[r²SCAN] melilite-type Ba2ZnGe2O7(1 0 1), outermost layer O (out of GeO), subsurface Ba, 2 O, Ge (out of GeO) and ZnO, from the bulk band edges: surface IP = 5.75 eV
[HSE06] tetragonal perovskite BaTiO3(1 0 0), outermost layer half a plane of TiO2, subsurface BaO, from the bulk band edges: surface IP = 6.52 eV
[HSE06] RbInS2(0 0 1) (#15), outermost layer S, subsurface Rb, from the bulk band edges: surface IP = 6.08 eV
[HSE06] calcite-type GaBO3(10-11) (#167), outermost layer half a plane of Ga, subsurface O, from the bulk band edges: surface IP = 9.71 eV
[r²SCAN+rVV10] C15H16AgN3O3S (P-1), (110) surface, ending in 2 H (out of C2H5S) over half a plane of C, C2H3S (out of C2H5S) and C3H, from the bulk band edges: surface IP = 5.15 eV
[r²SCAN] GaGeSi3As(1 0 4) (#19): surface IP = 4.86 eV
[r²SCAN+rVV10] Ag2HgGeTe3S(0 1 0) (#8), outermost layer Te, subsurface Ag, from the bulk band edges: surface IP = 5.45 eV
[r²SCAN+rVV10] LaHf2F11 (Ibam), (010) surface: surface IP = 10.31 eV
[HSE06+D3] InSbS (#12), nanosheet, 2 layers: surface IP = 5.64 eV
[r²SCAN] Ba3ZnTa2O9(10-11) (#164), outermost layer half a plane of ZnO2, subsurface BaO, from the bulk band edges: surface IP = 5.69 eV
[HSE06] Sr2Ru3O8(3 1 -1) (#12), outermost layer O, subsurface O and Ru, from the bulk band edges: surface IP = 5.54 eV
[HSE06] calcium-ferrite-type CaCr2O4(1 0 0), outermost layer Ca, subsurface O, from the bulk band edges: surface IP = 4.67 eV
[r²SCAN] LaTa3O9(0 0 1) (#12), outermost layer 6 O, subsurface 3 Ta, from the bulk band edges: surface IP = 7.47 eV
[HSE06] Gd11Y5O24(0 0 1) (#5), outermost layer GdO2, subsurface O, 2 Y, O, GdO2, GdO3 and 2 Gd, from the bulk band edges: surface IP = 5.84 eV
[HSEsol] ZnMoN2(11-20) (#186), 7.2 Å film: surface IP = 4.32 eV
[r²SCAN] PtSnS (P213), (100) surface: surface IP = 5.29 eV
[HSE06] BaMn2Bi2 (I4/mmm), (001) surface, ending in half a plane of Ba over Bi, from the bulk band edges: surface IP = 1.94 eV
[HSE06] SrMg5P4(11-20) (#164), 4.2 Å film: surface IP = 4.76 eV
[HSE06] GdAlO3 perovskite(0 0 1), outermost layer 2 O, subsurface O, from the bulk band edges: surface IP = 7.46 eV
[HSE06] AgCrF4(1 0 0) (#14), outermost layer half a plane of Ag, subsurface F, from the bulk band edges: surface IP = 6.14 eV
[r²SCAN] NaGdMgWO6 (P21), (001) surface: surface IP = 5.43 eV
[r²SCAN] Ba2CaWO6(0 0 1) (#87), outermost layer half a plane of Ba, subsurface O, from the bulk band edges: surface IP = 4.22 eV
[HSE06] alpha-NbO2(1 0 0) (#88), outermost layer O, subsurface O and Nb, from the bulk band edges: surface IP = 5.04 eV
[r²SCAN+rVV10] C12H22CaO14(2 0 1) (#5), outermost layer H (out of HO), subsurface O, HO (out of H3O), H2C2, 2 H (out of H3O), HC2, O (out of HO) and O, from the bulk band edges: surface IP = 7.64 eV
[HSE06] Cd2GeSiP4(1 1 0) (#82), outermost layer P, subsurface CdSi, from the bulk band edges: surface IP = 5.74 eV
[r²SCAN] SrV2O5(1 0 1) (#59): surface IP = 3.94 eV
[r²SCAN+U] Ca2AlMoO6(0 0 1) (#14), outermost layer 2 O, subsurface AlMo, from the bulk band edges: surface IP = 4.96 eV
[r²SCAN] GaAl3N4(0 1 1) (#6), outermost layer GaAlN2, subsurface Al2N2, from the bulk band edges: surface IP = 6.17 eV
[HSE06] Ba3Ti2S7(1 0 1) (#139), outermost layer half a plane of S, subsurface TiS, S and Ba, from the bulk band edges: surface IP = 5.72 eV
[HSE06] MgHg3Se4(1 1 0) (#215), outermost layer MgHgSe2, subsurface Hg2Se2, from the bulk band edges: surface IP = 5.97 eV
[HSE06] (NH4)2VOF4 (Pna21), (010) surface, ending in H over H (out of NH2), NH (out of NH2) and F, from the bulk band edges: surface IP = 5.56 eV
[r²SCAN] RbBS2, (11-20)-oriented slab, about 8 Å thick, with K for the outermost Rb: IP = 4.37 eV